DFT results

ordered NaBiS1.5Se0.5 (Imm2, no. 44) by MACE-MPA-0 (machine-learned potential) => cell volume V (16 atoms) 397.8 Å³
Ti6C (P-31m, no. 162) by MS0 => unit cell volume 111.2 Å³, number of formula units Z 1
Hf2Mo (Cmcm) by HSEsol+SOC => unit cell volume (Z = 4) 232.3 Å³
MgPd2Sn2 (Pmmn, no. 59) by DFT (r2SCAN) => unit cell volume 196.8 Å³, number of atoms in the cell 10
PtCdSeTe (P4/mmm, no. 123) by optB88-vdW => unit cell volume (Z = 1) 92.96 Å³
Zr3Ru4Sb (R-3m, no. 166) by DFT (r2SCAN) => unit cell volume (hexagonal axes) 410.2 Å³, number of formula units Z 3, volume per atom 17.09 Å³
Mg13Au2 (P-1, no. 2) by DFT (r2SCAN) => cell volume V (Z = 1) 326.7 Å³
cubic silicon diarsenide by BEEF-vdW => cell volume 230.0 Å³, number of formula units Z 4
MgLu2Ga (Fm-3m, no. 225) by SevenNet-0 (machine-learned potential) => unit cell volume (Z = 4) 371.6 Å³
B2 ruthenium monoaluminide (Pm-3m, no. 221) by PET-OMat-S (machine-learned potential) => conventional cell volume 27.14 Å³, number of formula units Z 1, volume per atom 13.57 Å³
ordered Sn0.5Ge0.25Si0.25 (P21/m, no. 11) by hybrid DFT (HSE06) => unit cell volume (8 atoms) 222.5 Å³
Ag2Nb(S2)(P2S6) (Pnma, no. 62) by revPBE => cell volume (Z = 8) 2455 Å³
KAgGa2S4 (I-42m, no. 121) by DFT (r2SCAN) => conventional cell volume (16 atoms) 380.9 Å³
CsKLi2ZrSe4 (P2) by vdW-DF2 => unit-cell volume (9 atoms) 296.1 Å³
Ba4Mo6O19 (I23, no. 197) by DFT (r2SCAN) => conventional cell volume (Z = 2) 851.4 Å³
FeRuCu2O8 (I-4, no. 82) by DFT (r2SCAN) => volume of the conventional unit cell (24 atoms) 278.6 Å³
ellisite (Tl3AsS3) by r2SCANh => volume of the conventional unit cell (hexagonal axes) 584.6 Å³, number of formula units Z 3
Ni2Sn3 (P63/mmc, no. 194) by PET-OMat-S (machine-learned potential) => conventional cell volume (10 atoms) 191.6 Å³
CuInPbTe3Se (P1, no. 1) by DFT-LDA => volume of the conventional unit cell (Z = 1) 210.3 Å³
SnHg3S4 (P4/mmm) by DFT-LDA => volume of the unit cell (8 atoms) 163.8 Å³
RuGaF6 (R-3, no. 148) by DFT (r2SCAN) => unit cell volume (hexagonal axes) 285.3 Å³, number of atoms in the cell 24
MnO (P42/mmc) by PET-OMat-S (machine-learned potential) (remark: not the ground state) => volume of the unit cell (Z = 2) 56.14 Å³
BSi2N (Pmm2, no. 25) by AM05 => cell volume (4 atoms) 43.26 Å³
monoclinic wolframite-type copper(II) tungstate by MACE-MPA-0 (machine-learned potential) (remark: not the ground state) => unit cell volume 139.5 Å³, number of formula units Z 2